First-principles data

potassium lithium zinc fluoride K3LiZn2F8 (P-3m1, no. 164); r2SCAN; distance to the next valence band: 0.00 eV
Ge2Li4MgS7 (Cc, no. 9); r2SCAN; energy above hull: 0.0 meV/atom; cohesive energy: 3.74 eV/atom; density: 2.43 g/cm³ [measured: Ge2Li4MgS7 (monoclinic): density 2.446 g/cm³ (X-ray density)]
copper platinum oxide CuPtO2 (Pmmm, no. 47); r²SCAN+U; volume: 11.9 Å³ per atom
BaCuTeO6 (P312); r2SCAN; gap slope with pressure: -4.4 meV/GPa; calculated gap slope with log volume: 0.40 eV; calculated least direct gap slope with log volume: -0.03 eV; log moment slope with log volume: 0.40; hydrostatic bulk modulus: 90.8 GPa
a-O66.67Si33.33, tantalum-for-silicon substitution; HSE06 (remark: this method missed its lab check; a learned potential made the glass; HSE06 spreads holes too much in silica); standard deviation over sites of the vertical level above valence band (charge +1 to 0): 0.21 eV; standard deviation over sites of the vertical level above valence band (charge 0 to +1): 0.23 eV; standard deviation over sites of the vertical level above valence band (charge -1 to 0): 1.24 eV
Mg-Zn-Ga compound Mg6ZnGa (I4/mmm, no. 139), lithium-for-gallium substitution, 1 in every 5 substituted; PBEsol; density of states within about 0.4 eV of the Fermi level: 0.375 states/eV per atom
BiCu2LaO2S2 (P4mm, no. 99), missing bismuth atom, optimal growth conditions for forming the defect; r²SCAN with HSE06 band edges (remark: further charges may be stable); formation energy with Fermi level at valence band top (charge -3): 4.52 eV
Ba6FNSn2 (Fm-3m, no. 225); r²SCAN+rVV10; states at the Fermi level: 0.020 per eV per atom
thulium iridium oxide TmIrO4 (P21/c, no. 14); r2SCAN; volume: 11.8 Å³ per atom
potassium osmium oxide K4OsO5 (C2, no. 5); r²SCAN shifted to the HSE06 gap; refractive index at 589 nm (along b): 1.80; refractive index at 589 nm (at 65° from a): 1.86; refractive index at 589 nm (at 24° from c): 2.02
silver antimonide Ag2Sb (C2/m, no. 12); r2SCAN; interband ε2 (3 eV): 15; interband ε2 (5 eV): 4.7
Mg2Ga2S5 (P-3m1), holes; HSE06+SOC; Seebeck coefficient at 900 K (doping 1e+18 per cm³): 742 μV/K; Seebeck coefficient at 900 K (doping 1e+19 per cm³): 544 μV/K; Seebeck coefficient at 900 K (doping 1e+20 per cm³): 346 μV/K; Seebeck coefficient at 900 K (doping 1e+21 per cm³): 148 μV/K
CFNSSn (Pnma, no. 62); r²SCAN+rVV10; highest phonon frequency: 2176 cm-1; highest longitudinal phonon frequency at gamma: 2176 cm-1; mean phonon frequency: 369 cm-1; Debye temperature of the mean phonon frequency: 707 K; widest phonon gap: 1242 cm-1; zero point energy: 68.6 meV/atom
Sc2Ni2Zn (Immm), at 2 GPa; SevenNet-0 (machine-learned potential); volume: 15.8 Å³ per atom
C2S7Cl6 (P-1); r²SCAN+rVV10; energy above hull: 96 meV/atom; cohesive energy: 3.11 eV/atom; density: 2.07 g/cm³
cesium mercury tin telluride Cs2HgSnTe4 (I-42m, no. 121); r²SCAN+rVV10; density: 5.86 g/cm³; energy above competing phases: -23 meV/atom; cohesive energy: 2.70 eV/atom
ScTi3P2 (I4mm); OFR2 (remark: doubtful: it includes the strain energy of another functional's geometry); energy of formation: -1.11 eV per atom
amorphous W55Mo45; r2SCAN (remark: a learned potential made the glass; some cells are partly ordered; this method failed its lab check); total thermal conductivity (100 K): 2.71 W/(m K); total thermal conductivity (150 K): 3.86 W/(m K); total thermal conductivity (200 K): 4.97 W/(m K); total thermal conductivity (250 K): 6.07 W/(m K); total thermal conductivity (400 K): 9.43 W/(m K); total thermal conductivity (500 K): 11.7 W/(m K)
Pd-Cu-Zn-Al compound PdCuZnAl (P4mm, no. 99); r2SCAN; elastic constant (C11): 170 GPa; elastic constant (C12): 137 GPa; elastic constant (C13): 136 GPa; elastic constant (C33): 176 GPa; elastic constant (C44): 93.4 GPa; elastic constant (C66): 95.7 GPa
Cmcm NiB(010) on Pm-3m LaPd3(100); r²SCAN+rVV10; work of separation: 3.94 J/m²; shortest distance across: 2.14 Å; contact potential: 0.28 eV
ISSc (Pmmn, no. 59); BEEF-vdW; energy of formation: -1.68 eV per atom
L10 CoNi; PBEsol; electron phonon coupling lambda (carriers by spin, minority): 0.42; transport electron phonon coupling (carriers by spin, minority): 0.50
Nb3Ir–amorphous SiO2 interface; r²SCAN with HSE06 band edges (remark: a learned potential made the glass; doubtful); hole barrier: 5.195 eV
Ca-Y-Ag compound Ca2YAg3 (P4/mmm, no. 123); r2SCAN; elastic constant (C11): 68.6 GPa; elastic constant (C12): 37.7 GPa; elastic constant (C13): 35.7 GPa; elastic constant (C33): 72.2 GPa; elastic constant (C44): 20.0 GPa; elastic constant (C66): 24.5 GPa
K3Cu3P2 (R-3m); r2SCAN; hole mass (in the ab plane): 1.0 m_e; hole mass (along c): 3.9 m_e
Ba2CePtO6 (Fm-3m); r2SCAN; energy above hull: 0.0 meV/atom; cohesive energy: 5.72 eV/atom; density: 7.81 g/cm³; formation energy with spin-orbit coupling: -2.652 eV/atom
ClOSc (Pmmn, no. 59); r²SCAN+rVV10; gap slope with pressure: 3.4 meV/GPa; calculated gap slope with log volume: -0.09 eV; calculated least direct gap slope with log volume: -0.09 eV; hydrostatic bulk modulus: 27.1 GPa
magnesium rhodium phosphide Mg3Rh2P2 (Pbcm, no. 57); r2SCAN; volume: 16.3 Å³ per atom
CoNOZn (P4/nmm, no. 129); r2SCAN; rms displacement at 298 K (N, c): 0.082 Å; rms displacement at 298 K (N, perpendicular to c): 0.087 Å
Rh (Cmcm, no. 63); r2SCAN; absorption of a small sphere in water (400 to 700 nm): 6.1 μm²/μm³; absorption of a small sphere in water (700 to 1350 nm): 1.7 μm²/μm³
cobalt scandium telluride CoScTe (F-43m, no. 216), (100) facet, NSP calculation; PBEsol; surface energy: 1.57 J/m²
BaGe4O9 (P321); r2SCAN (remark: signs depend on the cell's orientation); Pockels coefficient (r11): 0.40 pm/V; Pockels coefficient (r41): 0.29 pm/V